DFT results

Sc2ZnSn2 (P4/mbm) by DFT-r2SCAN => electronic DOS at the Fermi energy 0.37 per eV per atom
Cr3Se3S (Cm), at 600 K by DFT-r2SCAN (remark: metallic, and in good metals electrons carry most of the heat; the lattice part leaves out scattering by electrons, so may be too high) => single-grain lattice thermal conductivity κl (a axis, 100 nm grain) 1.6 W/m-K, grain-interior phonon thermal conductivity parallel to b at 100 nm grain size 2.9 W/m-K, intragrain lattice thermal conductivity along c for a grain size of 100 nm 1.7 W/m-K
orthorhombic In₄NAs₃ (Amm2) by DFT-r2SCAN (remark: without LO-TO splitting) => highest-frequency Γ mode without LO–TO splitting 438 cm^-1
cubic CaCu₃Sn₄O₁₂ (Im3̄) by DFT-r2SCAN => bulk modulus B 201 GPa